DFT results

GaSnMoO₆ (space group P4₂nm, no. 102), 300 K by r²SCAN+U -> wavenumber below which modes carry 50% of the heat in a polycrystal with 100 nm grains 114 cm-1, wavenumber below which modes carry 90% of the heat in a polycrystal with 100 nm grains 258 cm-1
Gd₂MoO₆ (space group I4₁/acd, no. 142), 300 K by r2SCAN -> wavenumber below which modes carry 50% of the heat in a polycrystal with 100 nm grains 124 cm-1, wavenumber below which modes carry 90% of the heat in a polycrystal with 100 nm grains 476 cm-1